Task: estimate the r2SCAN+rVV10 result for Cmcm YSi(010) on P-6m2 GaSe(0001).
Answer: shortest nearest-neighbour distance across the interface 2.90 Å and interfacial dipole -1.62 eV

Q: What does r2SCAN+rVV10 give for hexagonal WN (10-10) on a cubic Li2Te (110) substrate, fit 3?
A: The shortest nearest-neighbour distance across the interface is 2.20 Å and the interfacial dipole is 0.606 eV.